[r2SCAN] Gd₃SbO₇ (#63), temp. 300 K: frequency at which the normalised accumulated lattice thermal conductivity for 100 nm crystallites reaches 50% = 95 cm^-1, frequency at which the normalised accumulated lattice thermal conductivity for 100 nm crystallites reaches 90% = 423 cm^-1
[r2SCAN+rVV10] amorphous Ge29Sb18Se53 (remark: a learned potential made the glass; this method failed its lab check; its conductivities tend to be low): κAF(300 K) = 0.163 W/m-K, thermal diffusivity at 300 K = 0.119 mm²/s
[r2SCAN+rVV10] rhombohedral Bi(01-12)/tetragonal Ba₂ZrO₄(001) interface: smallest cross-interface atomic separation = 2.26 Å, dipole potential step across the interface = 1.63 eV
[r2SCAN] Zn₂Ba₂GeSi (#187): plasma energy = 1.95 eV, √⟨v_F²⟩ = 4.71 ×10⁵ m/s, ρ·λ = 63.0 ×10⁻¹⁶ Ω m², lowest free-carrier plasma energy = 1.13 eV, ħω_p (max) = 2.26 eV, resistivity–mean free path product along the best axis = 48.7 ×10⁻¹⁶ Ω m²
[r2SCAN] YMn6Si6 (P6/mmm): NN Si–Si separation = 2.37 Å, closest Mn–Si contact distance = 2.44 Å, closest Y–Si contact distance = 2.76 Å
[HSE06] AgSe₂Br₆ (#2): computed energy band gap = 0.70 eV
[r2SCAN+rVV10] K2Ag2CaCl6 (C2/m): closest Ag–Cl contact distance = 2.44 Å, closest Ca–Cl contact distance = 2.72 Å, closest K–Cl contact distance = 3.07 Å
[r2SCAN] In₂MgN₂ (#166), temp. 300 K: lattice thermal conductivity = 9.7 W/m-K, lattice thermal conductivity κ_pure of isotopically pure material = 9.7 W/m-K, lattice contribution to the thermal conductivity with 100 nm grains = 6.0 W/m-K, lattice contribution to the thermal diffusivity = 4.1 mm²/s, constant-volume heat capacity = 2.37 MJ/(m³ K), heat-capacity-weighted relative anharmonic linewidth (% of phonon frequency) = 2.8
[GFN1-xTB (tight binding)] GeC (R-3m), -1.5% biaxial strain in the (0001) plane: E_strain = 6.387 meV/atom, direction-averaged in-plane stress σip (positive for tension) = -5.447 GPa
[r2SCAN] RbMnO₄ (rubidium permanganate) (#62): DOS effective mass md* of the conduction band = 5.6 mₑ, Nc at 300 K = 3.4e+20 cm^-3, energy separation to the next conduction band = 0.00 eV, hole mass = 7.8 mₑ, density of states effective mass of holes = 12 mₑ, valence band effective density of states Nv at 300 K = 1e+21 cm^-3
[r2SCAN] Ir₅Rh₂Fe (#139): maximum local spin magnetic moment μ_spin within a sphere = 3.20 Bohr magnetons
[r2SCAN] Al₂YO₃N (#63): crystal density = 5.02 g/cm³, energy relative to competing phases = 157 meV/atom, energy of cohesion = 6.42 eV atom⁻¹
[r2SCAN+U] NpInCaCl₆ (#163): μ0M = 0.16 T
[r2SCAN] La2AuC2 (C2/c) (remark: elastically unstable): C44 = 17.6 GPa, C55 = 24.3 GPa, C66 = 11.6 GPa, C15 = -3.1 GPa, C25 = -13.2 GPa, C35 = 10.0 GPa
[r2SCAN+U] NiRb₄F₆ (#167): energy separation to the next valence band of the same spin = 0.00 eV, energy spacing ΔE between the α- and β-spin valence-band tops = 0.07 eV
[r2SCAN] Ce8Re13B12 (R-3m): plasma energy = 1.54 eV, √⟨v_F²⟩ = 1.25 ×10⁵ m/s, ρ·λ = 28.5 ×10⁻¹⁶ Ω m², lowest free-carrier plasma energy = 1.53 eV, ħω_p (max) = 1.55 eV, resistivity–mean free path product along the best axis = 28.4 ×10⁻¹⁶ Ω m²
[HSE06] AlRbBr₆ (#1): computed energy band gap = 3.62 eV
[r2SCAN] La2RuGe2 (C2/m), 99Ru Mössbauer spectrum: Ru IS vs. Ru metal = -0.43 mm/s, electric quadrupole interaction parameter eQV_zz for ruthenium = -0.26 mm/s, EFG tensor eigenvalue Vzz for Ru = -3.31 ×10²¹ V/m², Ru quadrupolar asymmetry parameter ηQ = 0.31
[HSE06] sinoite (disilicon dinitride oxide), (B(Si) + V(N)) complex (remark: B_Si–v_N can rearrange into a lower defect): magnetic moment (q = 0) = 0 Bohr magnetons, magnetic moment (q = -2) = 0 Bohr magnetons
[r2SCAN] ordered Hf₀.₅Zr₀.₅O₂ (#7), (Al(Zr) + Sc(Hf)) complex, long-range-ordered alloy (remark: the host may rearrange around Al_Zr–Sc_Hf(0); Al_Zr–Sc_Hf can rearrange into a lower defect): trap level Et − Ev (0/−2) = 0.63 eV
[r2SCAN] AlIn₂Sc₅ (#139): computed energy band gap = 0.00 eV
[HSE06] Ga₄C₃ (#166): computed direct gap Eg,dir = 2.138 eV
[r2SCAN] Rb2LiRhF6 (R-3m): E above hull = 0.0 meV/atom, energy of cohesion = 4.05 eV atom⁻¹, crystal density = 4.57 g/cm³
[r2SCAN] Ga₂Zn₂Mg₂Sr (#166): Fermi-level DOS projected onto Sr 4d orbitals (per eV per Sr atom) = 0.53, Fermi-level DOS projected onto Zn 3d orbitals (per eV per Zn atom) = 0.008, Fermi-level DOS projected onto Ga 4s orbitals (per eV per Ga atom) = 0.011, Fermi-level DOS projected onto Ga 4p orbitals (per eV per Ga atom) = 0.31
[r2SCAN+U] NiSr₄O₆ (#167), temp. 300 K: frequency at which the normalised accumulated lattice thermal conductivity for 100 nm crystallites reaches 50% = 83 cm^-1, frequency at which the normalised accumulated lattice thermal conductivity for 100 nm crystallites reaches 90% = 221 cm^-1
[r2SCAN+rVV10] Re(0001) bonded to WSi-terminated W₅Si₃(110): work of separation (WoS) = 5.15 J m⁻², min(W_sep, 2γ_metal) = 5.15 J m⁻², wetting angle = 53 degrees, separation between the metal and substrate slabs = 2.01 Å
[r2SCAN] BaSi₇P₁₀ (#1): modulus of rigidity = 41.3 GPa, tensile modulus = 101 GPa, negative ratio of transverse to axial strain = 0.22, crystal density = 2.87 g/cm³, B = 59.0 GPa, elastic anisotropy (universal index) = 0.72
[r2SCAN+rVV10] C₁₇H₁₂BrNO (#2): N 2p orbital occupancy per atom = 3.7, occupied N 2p band center relative to the valence band maximum = -6.17 eV, Br 4p orbital occupancy per atom = 5.0, occupied Br 4p band center relative to the valence band maximum = -2.51 eV
[HSE12s] Cu₄YMg (#216): density of electronic states g(E) within roughly 0.2 eV on either side of the Fermi level = 0.360 states/eV per atom
[r2SCAN+U] NiTeO₄ (#14), temp. 300 K: frequency at which the normalised accumulated lattice thermal conductivity for 100 nm crystallites reaches 50% = 114 cm^-1, frequency at which the normalised accumulated lattice thermal conductivity for 100 nm crystallites reaches 90% = 229 cm^-1
[r2SCAN] BiB2O4(OH) (P31) (remark: signs depend on the cell's orientation): piezoelectric stress coefficient e11 = -0.27 C/m², piezoelectric stress coefficient e14 = 0.44 C/m², piezoelectric stress coefficient e15 = -0.84 C/m², piezoelectric stress coefficient e22 = -0.22 C/m², piezoelectric stress coefficient e31 = -1.47 C/m², piezoelectric stress coefficient e33 = -2.72 C/m²
[PBEsol] SrO₂ (strontium dioxide) (#63), biaxially strained by +2% in the (001) plane, cell otherwise fixed: lowest Γ-point phonon frequency excluding acoustic modes (imaginary reported as negative) = 106.7 cm^-1, average ε∞ = 2.807, isotropically averaged refractive index n(λ → ∞) = 1.675